Br₆Ca₂Hg (C2/m, #12) by HSE06+D3(BJ) -> calculated widest gap near the Fermi level 3.046 eV, calculated gap between filled and empty levels 3.046 eV
Mo₅Si (Cmmm, #65) by PBEsol -> formation energy -0.08 eV per atom
Sr3P6O6N8 (P-3) by r2SCAN -> energy above hull 0.0 meV/atom, cohesive energy 5.31 eV/atom, density 3.91 g/cm³
Cu₂Sc₃ (P4/mbm, #127) by r2SCAN -> magnetisation 0.17 T, spin polarisation at Fermi level -6 %
Pa₃Rb₄Se₈U (R3̄m, #166) by r2SCAN+rVV10 -> states at the Fermi level per eV per atom of its element (Pa 6d) 0.40, states at the Fermi level per eV per atom of its element (Pa 5f) 0.96, states at the Fermi level per eV per atom of its element (U 6d) 0.56, states at the Fermi level per eV per atom of its element (U 5f) 0.28, states at the Fermi level per eV per atom of its element (Se 4p) 0.037
Co₄Pd₄W (Cm, #8) by PBEsol -> net magnetic moment 0.59 μB per atom
PaPt3 (P63/mmc) by Eliashberg theory (on r2SCAN's linear response, with PBEsol's spin-orbit correction) -> Sommerfeld coefficient γ in r2SCAN, with any correction for spin-orbit coupling 5.80 mJ/(mol K²), superconducting temperature by anisotropic Eliashberg theory in r2SCAN, with any correction for spin-orbit coupling 0.0 K, electron-phonon coupling λ 0.32, superconducting temperature by isotropic Eliashberg theory in r2SCAN, with any correction for spin-orbit coupling 0.0 K, product of λ and the phonons' mean square energy in r2SCAN, with any correction for spin-orbit coupling 39 meV², logarithmic mean energy of the phonons that couple 9.6 meV
Ir₂MgTa₂ (P4/mbm, #127) by r2SCAN -> formation energy -0.49 eV per atom
NiPt (R3̄m, #166), -0.5% isotropic strain within the (112̄0) plane by PBEsol (remark: without LO-TO splitting) -> highest zone-center phonon frequency 267 cm⁻¹
RhSSn (P2₁/c, #14), conduction electrons by HSE06+SOC -> Seebeck coefficient at 300 K (doping 1e+18 per cm³) -651 μV/K, Seebeck coefficient at 300 K (doping 1e+19 per cm³) -453 μV/K, Seebeck coefficient at 300 K (doping 1e+20 per cm³) -258 μV/K, Seebeck coefficient at 300 K (doping 1e+21 per cm³) -90 μV/K
Au₂BaLa (P2₁/m, #11) by r2SCAN -> nearest neighbours (Au–Au) 3.00 Å, nearest neighbours (La–Au) 3.13 Å, nearest neighbours (Ba–Au) 3.26 Å
Ge₂SSn₄Te₅ (P3m1, #156) by HSE06 -> calculated smallest direct gap 0.696 eV
NpO₆U₂ (P3̄m1, #164) by r2SCAN+U -> mean electron effective mass 4.70 electron masses
BiErO₉W₂ (Pnma, #62) by r2SCANh (remark: 4f levels left out) -> calculated band gap 4.09 eV
rutile TiO2 (P42/mnm), F on O's site next to Nb on Ti's site by HSE06 (remark: sensitive to the host's soft mode) -> net spin moment (charge +2) 0 μB, net spin moment (charge +1) 1 μB, net spin moment (charge 0) 2 μB
AsSn₃Ta₁₂ (Pmmm, #47) by r2SCAN -> reflectance (450 nm) 53 %, reflectance (550 nm) 55 %, reflectance (633 nm) 57 %, reflectance (650 nm) 57 %
CuMgZn (Pm, #6) by PBEsol -> mean distance from the Cu site to its first shell of neighbours 2.746 Å
GaO₆Y₃ (Cmc2₁, #36), Va_Y migration, ion charge: 3, path: the easiest by r2SCAN on a learned potential's paths -> migration barrier 1.84 eV
AgAlTe2 (I-42d) by PBEsol, with HSE06's band energies -> momentum relaxation time of holes 58 fs, hole mobility along c, where the crystal is tetragonal, trigonal or hexagonal 260 cm²/(V s), hole mobility from full matrix elements, along the best axis 260 cm²/(V s), size of the Seebeck coefficient with 10¹⁸ holes per cm³, by that model 380 μV/K, holes' density-of-states mass on HSE06's bands 0.55 mₑ, electron mobility in the basal plane, where the crystal is tetragonal, trigonal or hexagonal 1200 cm²/(V s)
amorphous Ta80Sr20 oxide by r2SCAN (remark: a learned potential made the glass) -> static dielectric constant 16.144
Zn3GaAlSe6 (R3), F on Se's site, site 3a at 0 0 0.63 by HSE06 (remark: further charges may be stable) -> transition level above valence band (+1/-1) 2.52 eV, transition level below conduction band (+1/-1) 0.06 eV
a-ZrO₂ with a crystalline MoZrN₂ metal gate, with 2 O/nm² at the interface by r2SCAN with HSE06 band edges (remark: a learned potential made the glass; doubtful) -> hole barrier 3.741 eV
P-6m2 WC(11-20) on Pnma Ca2Sn(100) by r2SCAN+rVV10 (remark: this method failed a lab check: work of separation) -> work of separation 2.25 J/m²
Mn₂Se₆Ta (C2/m, #12) by r2SCAN+U -> shear modulus 16 GPa, Young's modulus 40 GPa